Calculated properties

crystal  space group  case  functional  remark  enthalpy difference with respect to the C2/m structure [meV per atom]
InS  P-6m2  1.5 GPa  r²SCAN+rVV10  doubtful: it includes the strain energy of another functional's geometry  23.92